{"formula": "C15H19NO5", "sg": "P-1", "xc": "r²SCAN+rVV10", "average electron effective mass [m0]": 14.00}
{"formula": "BeZn3Se4", "sg": "P-43m, cubic", "case": "under uniaxial strain of +1.5% in the [001] direction", "xc": "MS-B86bl", "average electron effective mass [m0]": 0.15}
{"formula": "MgV8O20", "sg": "Pm, monoclinic", "xc": "HSE06", "average electron effective mass [m0]": 3.50}
{"formula": "PbNi(SO4)2", "sg": "C2/m", "xc": "r²SCAN+U", "average electron effective mass [m0]": 7.10}
{"formula": "BaCa2S3", "sg": "P-3m1, trigonal", "xc": "PBEsol", "average electron effective mass [m0]": 0.41}
{"formula": "PbTh(PO4)2", "sg": "P-1, triclinic", "xc": "r2SCAN", "average electron effective mass [m0]": 43.00}
{"formula": "CsYHgSe3", "sg": "Cmcm, orthorhombic", "case": "ε = +1.5% along [010], all other strain components zero", "xc": "PBEsol", "average electron effective mass [m0]": 0.21}
{"formula": "CsPd(SO4)2", "sg": "C2/m", "xc": "r2SCAN", "average electron effective mass [m0]": 2.10}